r²SCAN run on (0001)-oriented hexagonal Ce5AgSn3 surface (P63/mcm), outermost layer half a plane of Ce2Ag, subsurface Ce3Sn3 finished: surface energy = 0.80 J/m²
r²SCAN run on Mg2HgTe3 (Cc), (33-1) surface finished: surface energy = 0.30 J/m²
r²SCAN run on (0001)-oriented hexagonal Mn5Ge3 surface (P63/mcm) finished: surface energy = 1.11 J/m²
r²SCAN run on (101)-oriented triclinic La17Sc6SbO36 surface (P1) (remark: may be polar) finished: surface energy = 1.04 J/m²
r²SCAN run on (11-1)-oriented monoclinic SnRuS surface (P21/c), outermost layer S, subsurface Sn finished: surface energy = 0.75 J/m²
r²SCAN run on (10-11)-oriented rhombohedral Pd2Te3 surface (R-3c), 11.5 Å film (remark: doubtful: it includes the strain energy of another functional's geometry) finished: surface energy = 0.45 J/m²
r²SCAN run on (122)-oriented orthorhombic Li3Au13 surface (Amm2) finished: surface energy = 0.93 J/m²
r²SCAN run on Al2WO6 (P-31m), (21-31) surface finished: surface energy = 1.60 J/m²
r²SCAN run on Mn4GeP (Pnma), (012) surface finished: surface energy = 1.46 J/m²
r²SCAN run on NaCu6Ta8O24 (Pm-3), (110) surface finished: surface energy = 1.27 J/m²
r²SCAN run on (011)-oriented triclinic Mn4Rh6O19 surface (P-1) finished: surface energy = 1.70 J/m²
r²SCAN run on RbVO3 (Pbcm), (100) surface, ending in Rb over O finished: surface energy = 0.38 J/m²
r2SCAN+rVV10 run on (0001)-oriented hexagonal BN surface finished: surface energy = 0.21 J/m²
MACE-MPA-0 (machine-learned potential) run on (010)-oriented monoclinic ordered BeHg0.5Zn0.5S2 surface (Cm), 5.5 Å film finished: surface energy = 0.28 J/m²
r2SCAN+rVV10 run on (081)-oriented orthorhombic V5B6 surface (Cmmm) finished: surface energy = 3.92 J/m²
r²SCAN run on CO2 (Pa-3), (201) surface finished: surface energy = 0.07 J/m²
r²SCAN run on (12-31)-oriented hexagonal Nb3Mn3ZnSi2 surface (P-6) finished: surface energy = 2.38 J/m²
LDA run on (100)-oriented monoclinic MnB4 surface (P21/c), no spin finished: surface energy = 2.28 J/m²
r2SCAN+rVV10 run on (001)-oriented orthorhombic ordered TlInSe0.5S1.5 surface (Fmm2) (remark: may be polar) finished: surface energy = 0.77 J/m²
r2SCAN+rVV10 run on (10-10)-oriented trigonal ordered Ba0.5Ca0.5AgSb surface (P-3m1), outermost layer AgSb, subsurface BaCa finished: surface energy = 1.00 J/m²
PET-MAD-S 1.6 (machine-learned potential) run on (100)-oriented tetragonal SrMgZnGe2 surface (I-4m2), 10.9 Å film finished: surface energy = 1.02 J/m²
r²SCAN run on (105)-oriented tetragonal SrMn2SiAs surface (I4mm) finished: surface energy = 0.91 J/m²
r²SCAN run on (105)-oriented tetragonal La2GeS surface (I41/amd) finished: surface energy = 0.86 J/m²
r2SCAN+rVV10 run on (10-10)-oriented hexagonal HgO surface, outermost layer O, subsurface Hg finished: surface energy = 0.49 J/m²
r2SCAN+rVV10 run on Bi2TiO5 (Cmc21), (010) surface finished: surface energy = 0.89 J/m²
PET-OMat-S (machine-learned potential) run on (100)-oriented tetragonal BaMnCoP2 surface (I-4m2), 3.8 Å film finished: surface energy = 1.08 J/m²
r²SCAN run on (010)-oriented orthorhombic ErGa surface (Cmcm), outermost layer Er, subsurface Ga finished: surface energy = 0.92 J/m²
r²SCAN run on (11-20)-oriented rhombohedral Mn6Co6Ga3Ge surface (R3m) finished: surface energy = 1.92 J/m²
r²SCAN run on (01-18)-oriented rhombohedral ordered Cs0.5K0.5ClO4 surface (R-3m) finished: surface energy = 0.18 J/m²
r²SCAN run on Fe7B3 (P63mc), (10-10) surface finished: surface energy = 2.45 J/m²
r²SCAN run on (101)-oriented tetragonal Mg4AgGa5 surface (P4/mmm), 8.9 Å film (remark: doubtful: the cells may differ in a second way, such as a distortion that only some of them made, so their differences needn't come from the stated change) finished: surface energy = 0.77 J/m²
r2SCAN+rVV10 run on (130)-oriented orthorhombic ordered AlSb0.5As0.5 surface (Pmc21) finished: surface energy = 0.76 J/m²